First-principles data

| crystal | symmetry | method | DOS at the Fermi level [per eV per atom] |
|---|---|---|---|
| CaAg5Ga7 | Imm2 | r2SCAN | 0.27 |
| La3Mg3IrIn2 | P-62m | r2SCAN | 1.03 |
| Ag3Zn3Al | P63/m | r2SCAN | 0.25 |
| TiTa3Fe8 | R3m | r2SCAN | 0.88 |